First-principles data

| crystal | space group | case | functional | remark | result |
|---|---|---|---|---|---|
| Rb2TeS3 | P21/c | - | r2SCAN+rVV10 | - | energy above the ground-state hull 11 meV/atom; atomisation energy per atom 3.10 eV/atom; ρ<sub>calc</sub> 3.13 g/cm3; formation energy per atom including spin-orbit coupling -0.866 eV/atom |
| Mg<sub>2</sub>InSbO<sub>6</sub> | #146 | - | DFT (r2SCAN) | signs depend on the cell's orientation | linear electrooptic coefficient r13 (electronic only) 0.12 pm/V; linear electrooptic coefficient r22 (electronic only) -0.42 pm/V; linear electrooptic coefficient r11 (electronic only) -0.31 pm/V; linear electrooptic coefficient r41 (electronic only) 0.00 pm/V; linear electrooptic coefficient r51 (electronic only) 0.12 pm/V; linear electrooptic coefficient r33 (electronic only) 1.06 pm/V |
| C<sub>14</sub>H<sub>14</sub>N<sub>4</sub>O<sub>6</sub> | #2 | +1.5% [100] uniaxial strain | vdW-DF-cx | - | theoretical bandgap energy 1.8 eV |
| MoIr<sub>2</sub> | #63 | - | DFT (r2SCAN) | - | Im ε<sub>inter</sub> at ħω = 0.5 eV 50; Im ε<sub>inter</sub> at ħω = 0.75 eV 29; Im ε<sub>inter</sub> at ħω = 1 eV 31; Im ε<sub>inter</sub> at ħω = 1.25 eV 36; Im ε<sub>inter</sub> at ħω = 1.5 eV 37; Im ε<sub>inter</sub> at ħω = 2 eV 39 |
| a-La<sub>0.41</sub>Si<sub>0.4</sub>Zr<sub>0.19</sub>O<sub>1.79</sub> | - | - | r2SCAN+rVV10 | a learned potential made the glass | density d 4.84 g/cm3 |
| Ti3NbRu4 | P4/mmm | - | hybrid DFT (HSE06) | doubtful: it includes the strain energy of another functional's geometry | ΔE<sub>f</sub> -0.9 eV/atom |
| ScZr<sub>3</sub> | #44 | - | DFT (r2SCAN) | - | elastic stiffness C11 153 GPa; elastic stiffness C12 52.2 GPa; elastic stiffness C13 46.6 GPa; elastic stiffness C22 153 GPa; elastic stiffness C23 51.7 GPa; elastic stiffness C33 153 GPa |
| a-Ti<sub>0.33</sub>Pb<sub>0.28</sub>Nb<sub>0.2</sub>Si<sub>0.19</sub>O<sub>1.82</sub> | - | - | r2SCAN+rVV10 | a learned potential made the glass; the cells have voids; this method failed its lab check; its conductivities tend to be low | Allen–Feldman thermal conductivity κ<sub>AF</sub> at 300 K 0.634 W/mK; thermal diffusivity at 300 K 0.311 mm²/s |
| Zr5C4N | Immm | - | BEEF-vdW | doubtful: it includes the strain energy of another functional's geometry | ΔE<sub>f</sub> -1.1 eV/atom |
| LiYMgCl<sub>6</sub> | #163 | - | DFT (r2SCAN) | - | absolute value of eQV_zz/h at the chlorine nucleus 12.6 MHz; highest pure quadrupole resonance frequency of chlorine 6.41 MHz |
| AgCu2TaSe4 | P-42m | - | r2SCAN+rVV10 | - | electron effective mass 1.10 m0 |
| LiMg<sub>4</sub>Fe<sub>2</sub>H<sub>13</sub> | #194 | - | DFT (r2SCAN) | - | electron effective mass 1.00 m0 |
| Pd2Ag2Zn | I4/mmm | - | DFT (r2SCAN) | - | mean Bader atomic volume of palladium 16.6 Å3; mean Bader atomic volume of silver 16.6 Å3; mean Bader atomic volume of zinc 10.8 Å3 |
| Cu<sub>2</sub>ZrTe<sub>3</sub> | #11 | - | HSE06+D3(BJ) | - | theoretical bandgap energy 0.3 eV |
| Zr4C3As | P63/mmc | - | DFT (r2SCAN) | - | ΔE<sub>f</sub> -1.1 eV/atom |
| Yb<sub>4</sub>Zr<sub>3</sub>O<sub>12</sub> | #1 | - | DFT (r2SCAN) | - | ΔE<sub>f</sub> -3.6 eV/atom |
| Ba<sub>3</sub>SnTe<sub>4</sub> | #123 | - | r2SCAN+rVV10 | - | occupied Te 5s band center relative to the valence band maximum -9.84 eV; Te 5p orbital occupancy per atom 5.2; occupied Te 5p band center relative to the valence band maximum -1.41 eV |
| Sr<sub>5</sub>ZnGa<sub>4</sub> | #123 | - | DFT (r2SCAN) | - | Zn 3d orbital occupancy per atom 10; DOS-weighted average of E − E<sub>F</sub> over occupied Zn 3d states -7.18 eV; Ga 4s orbital occupancy per atom 1.7; DOS-weighted average of E − E<sub>F</sub> over occupied Ga 4s states -5.71 eV; Ga 4p orbital occupancy per atom 2.7; DOS-weighted average of E − E<sub>F</sub> over occupied Ga 4p states -1.13 eV |
| FeGa<sub>4</sub> | #123 | - | DFT (PBEsol) | - | mean density of states in a window of roughly ±0.4 eV centred on E<sub>F</sub> 0.614 states/eV per atom; spin polarization near the Fermi level -22.85 %; maximum zone-centre phonon frequency ω<sub>max</sub> of the modelled cell 266.2 cm-1; maximum site-projected spin moment 1.439 μ_B |
| tetragonal CaMoO<sub>4</sub> (001) with an orthorhombic AlGaN<sub>2</sub> (100) [wurtzite (11-20)] overlayer | - | - | r2SCAN+rVV10 with HSE06 band edges | - | valence band lineup (AlGaN<sub>2</sub> measured from CaMoO<sub>4</sub>) 1.93 eV; conduction band lineup (AlGaN<sub>2</sub> measured from CaMoO<sub>4</sub>) 1.50 eV |
| CoNb<sub>2</sub>S<sub>6</sub> | #2 | temp. 600 K | r2SCAN+rVV10 | - | cubic anharmonic force as a percentage of the harmonic force at classical thermal displacements 22; Γ<sub>4ph</sub> as a percentage of Γ<sub>total</sub> for heat-carrying phonons 13; percent of lattice heat conduction due to interband phonon tunneling 8 |
| ZnMnGeO<sub>4</sub> | #62 | - | r2SCAN+U | - | d<sub>NN</sub>(Ge–O) 1.74 Å; d<sub>NN</sub>(Zn–O) 2.12 Å; d<sub>NN</sub>(Mn–O) 2.14 Å |
| BaSn<sub>2</sub>S<sub>3</sub> | #15 | - | r2SCAN+rVV10 shifted to the HSE06 gap | - | theoretical absorption threshold measured from the band-gap energy 0.26 eV; direct absorption onset at α = 10 μm⁻¹ 2.23 eV; absorption coefficient at 589 nm from direct transitions 7.2 per μm; photovoltaic efficiency limit of a 0.5 μm film from direct optical transitions 23.6 % |
| Ta<sub>8</sub>Nb<sub>2</sub>Au | #12 | - | DFT (r2SCAN) | - | theoretical bandgap energy 0.0 eV |
| AgCrP<sub>2</sub>Se<sub>6</sub> | #5 | - | r2SCAN+rVV10 and PBEsol+U | - | elastic stiffness C11 95.5 GPa; elastic stiffness C12 37.8 GPa; elastic stiffness C13 7.9 GPa; elastic stiffness C22 96.9 GPa; elastic stiffness C23 9.0 GPa; elastic stiffness C33 32.9 GPa |
| NpP | Fm-3m | (100) surface, ending in NpP over NpP | DFT (r2SCAN) | - | sphere-integrated magnetic moment of the topmost neptunium atoms 3.58 μ_B |
| Ni<sub>2</sub>PdCu | #123 | - | DFT (r2SCAN) | - | electric field gradient V<sub>zz</sub> at Ni 1.86 ×10²¹ V/m²; electric field gradient asymmetry η at the nickel nucleus 0.26; absolute value of eQV_zz/h at the nickel nucleus 7.27 MHz; highest pure quadrupole resonance frequency of nickel 3.67 MHz; electric field gradient V<sub>zz</sub> at Pd 1.22 ×10²¹ V/m²; electric field gradient asymmetry η at the palladium nucleus 0.00 |
| CsSnI2Br perovskite | P4/mmm | - | MACE-MPA-0 (machine-learned potential) | - | volume per atom 47 A^3/atom |
| Sr3CaFe4O12 | Amm2 | - | r2SCAN+U | - | partial DOS of Sr 4d states at E<sub>F</sub> per eV and Sr atom 0.003; partial DOS of Ca 3d states at E<sub>F</sub> per eV and Ca atom 0.003; partial DOS of Fe 3d states at E<sub>F</sub> per eV and Fe atom 0.12; partial DOS of O 2p states at E<sub>F</sub> per eV and O atom 0.14 |
| LiHgSBr | #51 | - | r2SCAN+rVV10 | - | effective electron mass in the c direction 0.32 m0; effective mass of electrons along the crystallographic a axis 0.39 m0; electron effective mass along b 0.60 m0 |
| Li<sub>2</sub>PdTeO<sub>6</sub> | #146 | substitutional Br on the Te site (Br<sub>Te</sub>), site fraction 1/4 | r2SCAN+rVV10 | - | ΔE<sub>sub</sub> 6.9 eV |
| orthorhombic SiS<sub>2</sub> (010)/tetragonal InGaSb<sub>2</sub> (001) [zincblende (100)] interface | - | - | r2SCAN+rVV10 | - | work of separation (WoS) 0.156 J m-2; closest atomic contact across the interface 3.31 Å; interface dipole potential step ΔV -0.206 eV |